Calculated properties

When Pd2AuZn (space group P4/mmm) is calculated with r2SCAN, the ρph(300 K) along the best-conducting direction (r2SCAN) is 3.24 μΩ-cm, the r2SCAN electrical resistivity anisotropy ratio (max/min) is 1.23, the phonon-limited resistivity at 77 K from the Ziman formula (r2SCAN) is 0.65 μΩ-cm, the phonon-limited temperature coefficient of resistivity α (r2SCAN, 300 K) is 0.350 % per K, the τ_Drude(300 K) is 34.0 fs and the r2SCAN plasma frequency is 6.45 eV. When Cu6Zn6Al (space group I4/mmm) is calculated with r2SCAN, the ρph(300 K) along the best-conducting direction (r2SCAN) is 5.15 μΩ-cm, the r2SCAN electrical resistivity anisotropy ratio (max/min) is 1.10, the phonon-limited resistivity at 77 K from the Ziman formula (r2SCAN) is 1.00 μΩ-cm, the phonon-limited temperature coefficient of resistivity α (r2SCAN, 300 K) is 0.353 % per K, the τ_Drude (300 K, r2SCAN) is 12.7 fs and the r2SCAN plasma frequency is 8.51 eV. We ran r2SCAN on Mo3B4 (space group Immm) and found that its ρph(300 K) along the best-conducting direction (r2SCAN) is 20.36 μΩ-cm, its r2SCAN electrical resistivity anisotropy ratio (max/min) is 1.46, its phonon-limited resistivity at 77 K from the Ziman formula (r2SCAN) is 2.65 μΩ-cm, its phonon-limited temperature coefficient of resistivity α (r2SCAN, 300 K) is 0.405 % per K, its τ_Drude (300 K, r2SCAN) is 5.5 fs and its r2SCAN plasma frequency is 6.15 eV. We ran r2SCAN on LiPd6Al (space group P4/mmm) and found that its ρph(300 K) along the best-conducting direction (r2SCAN) is 15.72 μΩ-cm.